First-principles data

Q: What does HSE give for ScSnTe in P4/nmm (ε_biax = +0.5% in the (001) plane)?
A: The atomic volume is 25.3 Å³ per atom.

Q: What does HSE give for an aluminum monovacancy (VAl) in Cu2Al2Se3S in C2?
A: The ε(−1/−2) − Ev is 0.96 eV, the Ec − ε(−1/−2) is 1.50 eV, the ε(−2/−3) − Ev is 1.40 eV and the Ec − ε(−2/−3) is 1.06 eV.

Task: estimate the HISS result for CaPd4P2(001) surface in P4_2/mnm (5.5 Å slab).
Answer: theoretical bandgap 0.00 eV

Q: What does r2SCAN+rVV10 give for KEuBr3 in Cmcm?
A: The effective mass of holes in the c direction is 19 m₀ and the hole effective mass along the a axis is 21 m₀.